DFT results

Formula, Space group, Functional, Density of states within about 0.4 eV of the Fermi level [states/eV per atom]
InCuAuPt, F222, r2SCAN meta-GGA, 0.309